{"formula": "C1 Li2 Na1 Ni1 O7 P1", "sg": "P21, no. 4", "xc": "r2SCAN+U", "magnetic moment [μB per atom]": 0.0}
{"formula": "Ta3AlC2", "sg": "P63/mmc", "xc": "DFT-r2SCAN", "magnetic moment [μB per atom]": 0.0}
{"formula": "Co1 Ta1", "sg": "P63/mmc, no. 194", "xc": "DFT-r2SCAN", "magnetic moment [μB per atom]": 0.3}
{"formula": "ZnSn(BO3)2", "sg": "R-3", "xc": "DFT-r2SCAN", "magnetic moment [μB per atom]": 0.0}
{"formula": "Ti3SiO6", "sg": "Pbcm", "xc": "r2SCAN+U", "magnetic moment [μB per atom]": 0.0}
{"formula": "Th5CdAs4", "sg": "R-3m", "xc": "r2SCAN+rVV10", "magnetic moment [μB per atom]": 0.0}
{"formula": "ZrNi4Pd", "sg": "F-43m", "xc": "DFT-r2SCAN", "magnetic moment [μB per atom]": 0.2}
{"formula": "hcp Er", "experiment": "saturation moment per atom = 9 μB (observed saturation moment)", "xc": "DFT-PBE", "remark": "4f moments left out", "magnetic moment [μB per atom]": 0.0}